Simulation summary

With DFT-r2SCAN, we obtain for Fe3Ga in I4/mmm an energy above the hull (EAH) of 40 meV per atom, an energy of cohesion of 4.30 eV/atom, a total DOS at the Fermi energy of 0.51 per eV per atom, an unrenormalised electronic heat capacity coefficient of 4.76 mJ/(mol K²) and a ρ_calc of 8.11 g/cm3.
Calculations on UPTe in I4/mmm with DFT-r2SCAN yield an energy above the hull (EAH) of 6 meV per atom, an energy of cohesion of 4.72 eV/atom, a total DOS at the Fermi energy of 0.29 per eV per atom, an unrenormalised electronic heat capacity coefficient of 2.07 mJ/(mol K²), a ρ_calc of 8.99 g/cm3 and an E_form (SOC) of -1.021 eV/atom.
Calculations on Al2AsP in I-42d (temperature: 300) with PET-OMAD, anharmonic (SCPH), at 300 K, on a structure that the potential relaxed and DFT didn't yield an equilibrium volume at 300 K (SCPH, MLIP) of 21.74 Å³/atom and a vibrational entropy at 300 K from SCPH with a machine-learning potential of 99.6 J/(mol K).
Calculations on monoclinic europium(II) iodide (EuI2) with r²SCAN+rVV10 yield a molar heat capacity at constant volume at 50 K of 51.6 J/(mol K), a molar heat capacity at constant volume at 100 K of 67.5 J/(mol K), a molar heat capacity at constant volume at 200 K of 72.9 J/(mol K), a molar heat capacity at constant volume at 298 K of 73.8 J/(mol K), a molar heat capacity at constant volume at 600 K of 74.7 J/(mol K) and a molar heat capacity at constant volume at 1000 K of 74.7 J/(mol K).
Calculations on Sc2Se in C2/m with DFT-r2SCAN yield an energy above the hull (EAH) of 105 meV per atom, an energy of cohesion of 4.65 eV/atom, a total DOS at the Fermi energy of 0.66 per eV per atom, an unrenormalised electronic heat capacity coefficient of 4.65 mJ/(mol K²) and a ρ_calc of 4.50 g/cm3.
With r²SCAN+rVV10, we obtain for Sr2YScSe4 in P2/m an energy above the hull (EAH) of 57 meV per atom, an energy of cohesion of 5.02 eV/atom, a total DOS at the Fermi energy of 0.44 per eV per atom, an unrenormalised electronic heat capacity coefficient of 8.32 mJ/(mol K²) and a ρ_calc of 5.09 g/cm3.
With DFT-r2SCAN, we obtain for Rh2MnAl in P4/mmm an energy above the hull (EAH) of 13 meV per atom, an energy of cohesion of 5.26 eV/atom, a total DOS at the Fermi energy of 0.44 per eV per atom, an unrenormalised electronic heat capacity coefficient of 4.16 mJ/(mol K²) and a ρ_calc of 8.81 g/cm3.
With PBEsol+DMFT, we obtain for TiAl2 in P63/mmc (at the lattice parameters of ScAl2) an electronic specific heat coefficient of 3.057 mJ/(mol K²).
With DFT-r2SCAN, we obtain for Ca2MgIr2Al in Ibam an energy above the hull (EAH) of 42 meV per atom, an energy of cohesion of 4.51 eV/atom, a total DOS at the Fermi energy of 0.25 per eV per atom, an unrenormalised electronic heat capacity coefficient of 3.54 mJ/(mol K²), a ρ_calc of 6.91 g/cm3 and an E_form (SOC) of -0.527 eV/atom.
With DFT-r2SCAN, we obtain for Fe2Rh4InAl in P4/mmm an energy above the hull (EAH) of 7 meV per atom, an energy of cohesion of 5.18 eV/atom, a total DOS at the Fermi energy of 0.41 per eV per atom, an unrenormalised electronic heat capacity coefficient of 7.84 mJ/(mol K²) and a ρ_calc of 9.77 g/cm3.
Calculations on BaGa4O7 in P63/m with DFT-r2SCAN yield a molar heat capacity at constant volume at 50 K of 35 J/(mol K), a molar heat capacity at constant volume at 100 K of 95 J/(mol K), a molar heat capacity at constant volume at 200 K of 181 J/(mol K), a molar heat capacity at constant volume at 298 K of 228 J/(mol K), a molar heat capacity at constant volume at 600 K of 277 J/(mol K) and a molar heat capacity at constant volume at 1000 K of 290 J/(mol K).
With DFT-r2SCAN, we obtain for InAl2As3 in I-4m2 a lowest ω_opt(Γ) (< 0 if imaginary) of 68.37 cm^-1, an average linear thermal expansion coefficient at 300 K of 4.743 ppm/K, a Gruneisen gamma at 300 K of 0.650, an isobaric heat capacity at 300 K of 136.02 J/(mol K) and an absolute entropy at 298.15 K of 182.34 J/(mol K).